Computed values

TaSc2C2 (space group C2/c); hybrid DFT (HSE06); conventional cell volume 289.3 Å³; number of atoms in the cell 20; volume per atom 14.46 Å³
Bi3Sn2Au3 (space group Cmcm); r2SCAN+rVV10; conventional cell volume 800.0 Å³; number of atoms in the cell 32; volume per atom 25.00 Å³
Bi2V4O9 (space group Pbam); PBE+U; conventional cell volume (Z = 2) 435.9 Å³
Li4CoTl (space group Fmmm); DFT-PBE; conventional cell volume (48 atoms) 817.0 Å³